DFT results

At the DFT-PBEsol level, rhombohedral Pb4Hg3S6Se (R3m, no. 160) shows a unit cell volume (hexagonal axes) of 1282 Å³ and a number of atoms in the cell of 42. At the r2SCAN+rVV10 level, Mg2Ga2Se3S2 (P-3m1) shows a cell volume V (Z = 1) of 197.9 Å³. At the DFT (LDA) level, Tl2BiAsSnS6 (P3) shows a unit cell volume of 275.0 Å³ and a number of formula units Z of 1. At the DFT (r2SCAN) level, trigonal ordered Ta0.25Nb0.75Ni2 (P3m1, no. 156) shows a unit cell volume of 151.9 Å³ and a number of atoms in the cell of 12. According to DFT (r2SCAN), orthorhombic MgInIBrCl (Pmmm, no. 47) has a unit-cell volume of 152.8 Å³ and a number of formula units Z of 1. At the rigid-ion Morse (force field) level, tetragonal GeSi3O8 (P-4, no. 81) (remark: doubtful) shows a cell volume of 215.1 Å³ and a number of formula units Z of 1. At the hybrid DFT (HSE06) level, tetragonal ordered Zn2S0.5Se0.5Po (I-42m, no. 121) shows a cell volume (16 atoms) of 422.4 Å³. At the DFT (LDA) level, PuGa (R-3m) (remark: not the ground state; doubtful: it relaxed to a cell whose proportions differ from the given one's by over 8%) shows a volume of the unit cell (hexagonal axes, 6 atoms) of 94.77 Å³ and a volume per atom of 15.80 Å³. According to SevenNet-l3i5 (machine-learned potential), orthorhombic YCuAl2 (Cmcm, no. 63) (remark: doubtful: it relaxed to a cell whose proportions differ from the given one's by over 8%) has a conventional cell volume (16 atoms) of 294.7 Å³ and a volume per atom of 18.42 Å³. At the DFT-PBEsol level, CaMg2 (P63/mmc) shows a unit cell volume of 331.3 Å³ and a number of formula units Z of 4. At the r2SCAN+D3(BJ)-ATM level, orthorhombic ordered In0.75Ga0.25As0.5P0.5 (Pmm2, no. 25) shows a conventional cell volume of 202.4 Å³ and a number of atoms in the cell of 8. According to r2SCAN+rVV10, antifluorite potassium oxide has a unit cell volume of 252.8 Å³ and a number of atoms in the cell of 12.